First-principles data

VMo3O6 in R3 by r2SCAN+U -> unit cell volume (hexagonal axes, 30 atoms) 346.8 Å³
Ta8Li in I4/mmm by PET-OMAD-S (machine-learned potential) -> unit cell volume (Z = 2) 308.7 Å³, volume per atom 17.15 Å³
Bi2SO6 in C2/c by DFT (LDA) -> unit cell volume (36 atoms) 460.4 Å³
alpha-quartz silicon(IV) oxide by PW91 -> unit cell volume (9 atoms) 120.7 Å³
W6Al2GaC3 in Cm by SevenNet-0 (machine-learned potential) -> unit cell volume 320.4 Å³, number of formula units Z 2, volume per atom 13.35 Å³
molybdenum monophosphide in Pnma by DFT-HSE06 -> unit cell volume 113.5 Å³, number of formula units Z 4
Se5S3 in P1 by rVV10 -> unit cell volume 220.7 Å³, number of atoms in the cell 8
sodium aurate in Cmcm by DFT-PBEsol -> unit cell volume (16 atoms) 238.2 Å³, volume per atom 14.89 Å³
Ta9V3Nb2 in P1 by DFT-HSE06 -> unit cell volume 239.3 Å³, number of atoms in the cell 14, volume per atom 17.09 Å³
ordered In0.25Ga0.75N in P-6m2 by GFN1-xTB (tight binding) -> unit cell volume (8 atoms) 109.3 Å³
SrBaMgPAs in Cmc21 by r2SCAN+D3(BJ) -> unit cell volume 582.0 Å³, number of formula units Z 4
ordered La3Zn1.5Cd0.5 in Amm2 by DFT-r2SCAN -> unit cell volume 590.7 Å³, number of atoms in the cell 20
ZrAu in P4/nmm by LAK -> unit cell volume (Z = 2) 83.92 Å³, volume per atom 20.98 Å³
Ti5MoAl2C4 in P3m1 by SevenNet-l3i5 (machine-learned potential) -> unit cell volume 153.2 Å³, number of atoms in the cell 12
Hf2ZrIn4 in P4/mbm by DFT-PBEsol -> unit cell volume 318.0 Å³, number of formula units Z 2
Ta3Bi5 in Pmma by r2SCAN+rVV10 -> unit cell volume (Z = 10) 2286 Å³, volume per atom 28.58 Å³
Ca4In2Mn2O11 in P4/mmm by DFT-PBE (remark: not the ground state) -> unit cell volume 239.9 Å³, number of atoms in the cell 19
caesium hexafluoroiridate(IV) in P-3m1 by DFT-PBE -> unit cell volume 182.8 Å³, number of atoms in the cell 9, volume per atom 20.31 Å³
CaAgGaTe3 in Cm by DFT (LDA) -> unit cell volume 395.7 Å³, number of atoms in the cell 12, volume per atom 32.97 Å³
Sc2S2Se in Immm by optB88-vdW -> unit cell volume 228.1 Å³, number of formula units Z 2, volume per atom 22.81 Å³
Cs3Cu2O5 in Cmcm by r2SCAN+U -> unit cell volume 1010 Å³, number of formula units Z 4
Co2PdFe4 in I4mm by MACE-MPA-0 (machine-learned potential) -> unit cell volume (Z = 2) 172.9 Å³, volume per atom 12.35 Å³
C3H6N10O2 in Pc by r2SCAN+rVV10 -> unit cell volume (Z = 2) 413.7 Å³
ordered Mg0.5Zn0.5Se in I-42d by PET-OMat-S (machine-learned potential) -> unit cell volume (16 atoms) 404.4 Å³, volume per atom 25.27 Å³